{"formula": "cubic CsMnCl3", "xc": "hybrid DFT (HSE06)", "total spin moment [μB/formula unit]": 0.00}
{"formula": "Ba4ZnO", "sg": "Cmcm, orthorhombic", "xc": "DFT (r2SCAN)", "total spin moment [μB/formula unit]": 0.00}
{"formula": "Ti6CN3", "sg": "P21/m", "xc": "DFT (r2SCAN)", "total spin moment [μB/formula unit]": 0.00}
{"formula": "Na2NiP2O7", "sg": "C2/c, monoclinic", "xc": "PBE+U", "remark": "another spin order may be lower", "total spin moment [μB/formula unit]": 2.00}
{"formula": "rhombohedral Al4C3", "xc": "DFT (r2SCAN)", "total spin moment [μB/formula unit]": 0.00}
{"formula": "Mg2CuIn", "sg": "P4/mmm, tetragonal", "xc": "DFT (r2SCAN)", "total spin moment [μB/formula unit]": 0.00}
{"formula": "Sr2CoCuP2", "sg": "P-6m2, hexagonal", "xc": "DFT (r2SCAN)", "remark": "doubtful; other calculations of this phase find no net moment", "total spin moment [μB/formula unit]": 1.35}
{"formula": "Sc5Co2", "sg": "C2/c, monoclinic", "xc": "DFT (r2SCAN)", "total spin moment [μB/formula unit]": 0.00}
{"formula": "Na12Co4(CO3)4(PO4)3(SeO4)", "sg": "P1", "xc": "r2SCAN+U", "remark": "the magnetic order is undecided", "total spin moment [μB/formula unit]": 5.00}
{"formula": "CoNiZnGa", "sg": "F-43m, cubic", "xc": "DFT (r2SCAN)", "total spin moment [μB/formula unit]": 0.00}
{"formula": "ScGeSb", "sg": "P4/nmm, tetragonal", "xc": "DFT (r2SCAN)", "total spin moment [μB/formula unit]": 0.00}
{"formula": "Mg6Hf13N19", "sg": "R-3, rhombohedral", "xc": "DFT (r2SCAN)", "total spin moment [μB/formula unit]": 0.00}
{"formula": "La2Mn2Si2C", "sg": "C2/m, monoclinic", "xc": "DFT (r2SCAN)", "total spin moment [μB/formula unit]": 0.00}
{"formula": "CaMg8O9", "sg": "Immm, orthorhombic", "xc": "DFT (r2SCAN)", "total spin moment [μB/formula unit]": 0.00}
{"formula": "Ba3CuMn2O9", "sg": "P63/mmc, hexagonal", "xc": "DFT (r2SCAN)", "total spin moment [μB/formula unit]": 0.00}
{"formula": "PuMnAl2", "sg": "Cmcm, orthorhombic", "xc": "DFT (r2SCAN)", "total spin moment [μB/formula unit]": 2.97}
{"formula": "K2YTe3", "sg": "P2/m, monoclinic", "xc": "DFT (r2SCAN)", "total spin moment [μB/formula unit]": 0.00}
{"formula": "chalcopyrite CdSnAs2", "sg": "I-42d, tetragonal", "xc": "DFT (r2SCAN)", "total spin moment [μB/formula unit]": 0.00}
{"formula": "ScVF6", "sg": "Fm-3m, cubic", "xc": "r2SCAN+U", "total spin moment [μB/formula unit]": 0.00}
{"formula": "W2CoRuCu3Ni", "sg": "C2/m, monoclinic", "xc": "r2SCAN+rVV10", "remark": "another spin order may be lower", "total spin moment [μB/formula unit]": 2.77}
{"formula": "LaTa2O6", "sg": "Pnma", "xc": "DFT (r2SCAN)", "total spin moment [μB/formula unit]": 0.00}
{"formula": "Sm2Bi4O9", "sg": "P2, monoclinic", "xc": "DFT (r2SCAN)", "remark": "4f moments left out", "total spin moment [μB/formula unit]": 0.00}
{"formula": "CaMg2P2", "sg": "P-3m1, trigonal", "xc": "hybrid DFT (HSE06)", "total spin moment [μB/formula unit]": 0.00}
{"formula": "RbTbS2", "sg": "I4/mcm, tetragonal", "xc": "r2SCAN+rVV10", "remark": "4f moments left out", "total spin moment [μB/formula unit]": 0.00}